DFT results

According to DFT-PBEsol, orthorhombic ordered Si₁.₅Ge₀.₅C (space group Cmc2₁) (ε_[100] = +1%, uniaxial) has a directionally averaged hole effective mass (harmonic mean) of 0.638 m_0, an energy difference ΔE with respect to the unstrained lattice of 1.087 meV atom⁻¹ and a uniaxial stress (tension positive) of 2.908 GPa.

According to r²SCAN+rVV10 with HSE06 band edges, interstitial H in Y3Au3Bi4 (space group I-43d) has an unpaired electron count at charge +1 of 0.00, an unpaired electron count at charge 0 of 1 and an unpaired electron count at charge -1 of 0.00.

At the r²SCAN+rVV10 level, tetragonal Ga1 In1 Se4 Zn1 (space group I4̄) shows a mn* parallel to the (001) plane of 0.15 m_0 and an electron effective mass along c of 0.18 m_0.

At the DFT-r2SCAN level, defect stannite ZnGa₂S₄ shows an electron DOS effective mass of 0.24 m_0, an effective conduction band density of states (300 K) of 2.9e+18 per cm³, an energy separation to the next conduction band of 0.85 eV, an effective mass of holes of 0.81 m_0, a density of states effective mass of holes of 2.5 m_0 and a 300 K effective density of valence-band states NV of 9.9e+19 per cm³.

According to DFT-r2SCAN, hexagonal As2 Fe1 Nb6 (space group P6̄2m) has a shortest Nb–Fe distance of 2.46 Å and a shortest Nb–As distance of 2.71 Å.

According to DFT (LDA), CaAg2TeSe4 (space group Imma) (remark: doubtful: it includes the strain energy of another functional's geometry) has a formation energy per atom of -0.46 eV per atom.

According to DFT-r2SCAN, triclinic P4 Ru1 Si4 (space group P1) has an αa (300 K) of 4.5 ×10⁻⁶ K⁻¹, a linear thermal expansion coefficient αb at 300 K of 5.3 ×10⁻⁶ K⁻¹ and a c-axis CTE at 300 K of 4.7 ×10⁻⁶ K⁻¹.

According to r²SCAN+rVV10, Ca3Bi5 (space group I-4m2) has an ε1 at 633 nm of -13 and an optical dielectric constant (imaginary part, 633 nm) of 26.

According to DFT-r2SCAN, orthorhombic Cd1 Cu1 O4 Pt1 (space group Imma) has an electron DOS effective mass of 4.6 m_0, an effective conduction band density of states (300 K) of 2.5e+20 per cm³, a spacing of the two lowest conduction bands in the spin channel of the CBM of 0.04 eV, an effective mass of holes of 3.3 m_0, a density of states effective mass of holes of 4.2 m_0 and a 300 K effective density of valence-band states NV of 2.2e+20 per cm³.

At the DFT-r2SCAN level, monoclinic Ba2 La1 O6 Sb1 (space group C2/m) (at T = 300 K) shows a lattice thermal conductivity κL of 1.4 W/m·K, an isotopically pure lattice thermal conductivity of 1.5 W/m·K, a polycrystalline lattice thermal conductivity (100 nm grain size) of 1.4 W/m·K, a lattice contribution to the thermal diffusivity of 0.68 mm²/s, an isochoric heat capacity per unit volume of 2.14 MJ/(m³ K) and a heat-capacity-weighted phonon–phonon linewidth in per cent of frequency of 4.9.

According to r²SCAN+rVV10, orthorhombic Cs1 Li1 Pa1 S3 (space group Cmcm) has an electron DOS effective mass of 12 m_0, an effective conduction band density of states (300 K) of 1.1e+21 per cm³, a spacing of the two lowest conduction bands in the spin channel of the CBM of 0.00 eV, a density of states effective mass of holes of 25 m_0, a 300 K effective density of valence-band states NV of 3.1e+21 per cm³ and an energy offset ΔE to the next same-spin valence band of 0.00 eV.

According to DFT-r2SCAN, tetragonal Ag4 Ga3 La2 Zn1 (space group P4̄m2) has an ε1 at 633 nm of -7.9 and an optical dielectric constant (imaginary part, 633 nm) of 14.

According to DFT-PBEsol, trigonal ordered Mg₀.₂₅Cd₀.₂₅Hg₀.₅S (space group P3m1) has a calculated electronic band gap of 0.35 eV.

According to r²SCAN+rVV10, a neutral Ba vacancy in Ba3Sb2O (space group Pbam) (site 4g at 0.03 0.17 0, Ba-rich) has a defect formation energy (no ionic relaxation) of 5.21 eV and a Δμ_tot of 0.0 μ_B.

According to rVV10, monoclinic ordered Zr₀.₅Ti₀.₅SnSSe₃ (space group Cm) has a density ρ of 5.048 g/cc, an average nearest-neighbour interatomic distance of 2.649 Å, a lattice constant a of 25.09 Å, a cell parameter along the b axis of 3.791 Å, a cell parameter along the c axis of 6.553 Å and a conventional-cell β of 105.1 °.

According to r²SCAN+rVV10, the orthorhombic Cu2 Se1 Si1 Te2(010) surface (space group Imm2) has a surface energy γ of 0.42 J/m2.

According to DFT-r2SCAN, triclinic Hf2 Nb2 Ta1 Ti4 (space group P1̄) has a N(EF) of 1.02 per eV per atom.

At the DFT-HSE06 level, monoclinic Cl8 Mg1 Pb2 Sn1 (space group P2/m) shows a calculated Eg (direct) of 3.94 eV, a calculated Eg (with SOC) of 3.23 eV and a calculated Eg^dir (with SOC) of 3.50 eV.

At the DFT-r2SCAN level, monoclinic Ag1 B2 K1 La1 Na1 O6 (space group P2₁/c) (temperature: 300) shows a largest eigenvalue of κ_lat (r2SCAN, phonon BTE, T = 300 K) of 0.88 W/m·K, a direction-averaged phonon thermal conductivity of the isotopically pure crystal at 300 K from the Boltzmann transport equation with r2SCAN of 0.86 W/m·K, a proportion of heat-carrying phonon scattering due to four-phonon interactions in an r2SCAN BTE calculation at 300 K of 15.6 %, a MFP below which phonons contribute 50% of κ_lat at 300 K (r²SCAN, BTE) of 6.1 nm, a κ_lat along the a axis at 300 K from the phonon Boltzmann equation in r2SCAN of 0.88 W/m·K and a κ_lat,b (300 K, BTE, r2SCAN) of 0.83 W/m·K.

According to the study of adsorption in HSE06 (starting from r²SCAN's structures), the (001) surface of HfTa2Au (space group P4/nmm) has a CO adsorption energy (HSE06) of -0.70 eV.

At the HSEsol level, triclinic F6 H1 Li1 Ti1 (space group P1̄) shows a calculated electronic band gap of 4.32 eV.

At the r²SCAN+rVV10 level, monoclinic Cl6 Ge1 Rb2 Sr1 (space group P2₁/c) shows a size of the Sr NMR quadrupolar coupling CQ of 4.30 MHz, a maximum strontium nuclear quadrupole resonance (NQR) frequency of 0.703 MHz, an electric field gradient Vzz at Ge of 0.51 ×10²¹ V/m², a η of the EFG at Ge of 0.37, a size of the Ge NMR quadrupolar coupling CQ of 2.43 MHz and a maximum germanium nuclear quadrupole resonance (NQR) frequency of 0.400 MHz.

At the DFT-r2SCAN level, rhombohedral Ni1 Zn16 Zr2 (space group R3m) shows a product of resistivity and electron mean free path along the least favourable axis of 21.0 ×10⁻¹⁶ Ω m².

At the DFT (LDA) level, GePb5C2 (space group Pmm2) shows a formation energy per atom of 0.94 eV per atom.

At the DFT-HSE06 level, monoclinic Ag1 Cr1 O7 P2 (space group P2₁/c) shows a calculated Eg (direct) of 4.83 eV.

According to DFT-PBEsol, L12 TiPd3 (space group Pm-3m) (+1.5% biaxial strain in the (111) plane) has a lowest optical phonon frequency at Γ (imaginary shown as negative) of 129.7 cm-1.

According to OFR2, hexagonal Hf1 Pt1 Rh1 (space group P6₃/mmc) has a formation energy per atom of -0.95 eV per atom.

According to DFT-HSE06, monoclinic Ge1 Sb1 Te3 (space group P2₁/m) (strained +1.5% in shear between [010] and [100]) has a calculated electronic band gap of 0.00 eV.

At the r²SCAN+rVV10 with HSE06 band edges level, P-3m1 SnS2(0001) on R-3 SbI3(0001), fit 2 shows a valence band offset of SnS₂ with respect to SbI₃ of -0.921 eV and a conduction band offset of SnS₂ with respect to SbI₃ of -0.827 eV.

In experiments on Ag1 Br1 (Fm-3m), the density is 6.47 g/cm³ (single crystal, 293 K) and the cohesive energy is 477 kJ/mol (heats of formation). According to r²SCAN+rVV10, hexagonal Ag1 Br1 (space group P6₃/mmc) has a density ρ of 6.56 g/cc, an energy relative to competing phases of 6 meV atom⁻¹ and a cohesive energy (E_coh) of 2.76 eV per atom.

According to DFT-r2SCAN, tetragonal Cu4 Ga3 La2 Zn1 (space group P4̄m2) has an abs. cross section per particle volume (small sphere in water, 400–700 nm) of 25 μm²/μm³ and an abs. cross section per particle volume (small sphere in water, 700–1350 nm) of 5.0 μm²/μm³.

According to r²SCAN with HSE06 band edges, a Eu substitutional on Sb in BaSbO2Cl (space group #63) (remark: further charges may be stable) has a zero-phonon line for hole capture in charge state -1 of 2.34 eV, a relaxation energy for hole capture in charge state -1 of 0.61 eV, an average phonon energy ⟨ħω⟩ for hole trapping at a defect of charge -1 of 43 meV, a lower bound to the Huang-Rhys S factor for hole capture at a centre in charge state -1 of 13.9, a classical barrier ΔEb for non-radiative hole capture in the -1 charge state of 1.24 eV and a vertical emission energy for radiative hole capture by the -1 state of 1.74 eV.